| compound | symmetry | functional | result |
|---|---|---|---|
| TlCu2Se3 | #12 | DFT-HSE06 | unit cell volume 576.7 Å³; number of atoms in the cell 24 |
| BePbSSe | R3m | DFT-PBEsol | unit cell volume (hexagonal axes) 289.8 Å³; number of formula units Z 3 |
| RuAgCu2 | P2/m | DFT (LDA) | unit cell volume (Z = 1) 51.90 Å³ |
| PbSnSTe | #11 | WC | unit cell volume 229.2 Å³; number of formula units Z 2 |
| Ga7Se10 | #5 | r2SCAN+rVV10 | unit cell volume (Z = 4) 1780 Å³ |
| Ti2BiSb3 | #42 | DFT-r2SCAN | unit cell volume (24 atoms) 536.4 Å³ |
| Na4VFe3O8 | C2/m | PBE+U | unit cell volume (32 atoms) 352.0 Å³ |
| Ti2Mo2N3 | #12 | SOGGA | unit cell volume 147.0 Å³; number of atoms in the cell 14 |
| KNaTaNbS6 | #1 | DFT-r2SCAN | unit cell volume (10 atoms) 233.2 Å³ |
| HfZrAg2 | #35 | DFT-HSE06 | unit cell volume 158.7 Å³; number of formula units Z 2 |
| BaSc2Zn2 | Cmmm | PET-OMat-S (machine-learned potential) | unit cell volume (10 atoms) 270.3 Å³ |
| B2 ruthenium monoaluminide | - | DFT-r2SCAN | unit cell volume 26.51 Å³; number of formula units Z 1 |
| PdNiIn2Sn4 | #164 | DFT-PBE | unit cell volume 190.7 Å³; number of atoms in the cell 8 |
| Ir4GeSi | #187 | DFT-PBE | unit cell volume 85.88 Å³; number of formula units Z 1 |
| TaAs | I41md | BLYP | unit cell volume (8 atoms) 148.5 Å³ |
| NaCu2NiCl6 | P-1 | r2SCAN+U | unit cell volume (10 atoms) 215.6 Å³ |